1. Au₂Ag₈Pt (space group Immm): r²SCAN mean Bader basin volume (Pt) 19.9 Å³, mean Bader basin volume (Ag) 17.1 Å³, mean Bader basin volume (Au) 19.8 Å³